compound  symmetry  theory  remark  result
HfLi2  P6/mmm  PET-MAD-S 1.6 (machine-learned potential)  -  conventional cell volume 55.76 Å³; number of formula units Z 1; volume per atom 18.59 Å³
TiV2  Cmmm  PBEsol  -  conventional cell volume 169.7 Å³; number of formula units Z 4
SrTaN2  R-3m  PET-OMat-S (machine-learned potential)  -  conventional cell volume (hexagonal axes, Z = 3) 160.6 Å³; volume per atom 13.38 Å³
RuIr2Ag  P3m1  r2SCAN  -  conventional cell volume (4 atoms) 59.10 Å³
ordered Si0.5Ge0.5  R-3m  Tersoff (force field)  -  conventional cell volume (hexagonal axes, 12 atoms) 255.4 Å³
YIn2BN4  I4/mmm  MACE-MPA-0 (machine-learned potential)  -  conventional cell volume 202.0 Å³; number of formula units Z 2
Ni2GaSnAl  Cm  SevenNet-l3i5 (machine-learned potential)  -  conventional cell volume (10 atoms) 153.7 Å³
HfZrBiAs  P-3m1  r2SCAN  -  conventional cell volume 182.1 Å³; number of atoms in the cell 8
Ti2Zn3Rh3  Fmmm  PBEsol  -  conventional cell volume (Z = 4) 442.4 Å³
Sc4C2SbP  P-6m2  r2SCAN+rVV10  -  conventional cell volume 134.5 Å³; number of atoms in the cell 8; volume per atom 16.81 Å³
ordered Ga0.5Al0.5Bi  R3m  PBEsol  -  conventional cell volume (hexagonal axes) 382.8 Å³; number of atoms in the cell 12
CaBeO2  P3121  r2SCAN  -  conventional cell volume (Z = 3) 125.8 Å³
Tl2PtS2  P31m  r2SCAN+rVV10  -  conventional cell volume (Z = 3) 361.5 Å³
HfTiAl2  P4/mmm  optB88-vdW  -  conventional cell volume 69.88 Å³; number of formula units Z 1; volume per atom 17.47 Å³
Sr2SiO4  Fddd  PBEsol  -  conventional cell volume 834.7 Å³; number of atoms in the cell 56; volume per atom 14.91 Å³
B2Se2ClF  Amm2  r2SCAN+D3(BJ)  -  conventional cell volume (24 atoms) 556.7 Å³
AgAlTe2 (silver aluminum ditelluride)  Pmn2_1  r2SCAN  -  conventional cell volume 248.4 Å³; number of formula units Z 2; volume per atom 31.05 Å³
CoCuAl4  P4/mmm  PET-OMat-S (machine-learned potential)  -  conventional cell volume (6 atoms) 93.46 Å³
CaNiZn4  P-6m2  r2SCAN  -  conventional cell volume 97.03 Å³; number of atoms in the cell 6; volume per atom 16.17 Å³
Mn6CoPtNi4  Amm2  PET-OMat-S (machine-learned potential)  -  conventional cell volume 306.0 Å³; number of atoms in the cell 24
H8Fe3P2O12  P2_1/c  r2SCAN+rVV10  -  conventional cell volume 439.0 Å³; number of formula units Z 2; volume per atom 8.779 Å³
TaNbC  P3m1  PET-OMAD-S (machine-learned potential)  -  conventional cell volume (Z = 1) 41.13 Å³; volume per atom 13.71 Å³
Al3GaN3P  Pm  r2SCAN  -  conventional cell volume 101.4 Å³; number of formula units Z 1; volume per atom 12.68 Å³
Ag2ZnTiS4  I-4  PBEsol  -  conventional cell volume 336.4 Å³; number of atoms in the cell 16; volume per atom 21.02 Å³
Mg3La3Pt2Ni  P-62m  r2SCAN  -  conventional cell volume (Z = 1) 208.2 Å³
vacancy-ordered double perovskite caesium hexachloroplumbate(IV)  Fm-3m  PBE  -  conventional cell volume (Z = 4) 1261 Å³
Li4Mg3ZnAs4  P-43m  PET-OMAD-S (machine-learned potential)  -  conventional cell volume 225.6 Å³; number of formula units Z 1
Li2Yb3MgSn3  P-6m2  r2SCAN  -  conventional cell volume 218.0 Å³; number of atoms in the cell 9; volume per atom 24.22 Å³
Mn5Co3  Cmmm  r2SCAN  -  conventional cell volume (16 atoms) 195.8 Å³
Zr2RuCo  R-3m  r2SCAN  not the ground state  conventional cell volume (hexagonal axes, Z = 3) 204.2 Å³
MoRu2Ni  P4/mmm  PBEsol  -  conventional cell volume (Z = 1) 52.19 Å³; volume per atom 13.05 Å³
Ga3N2As  P3m1  PBEsol  -  conventional cell volume (12 atoms) 175.8 Å³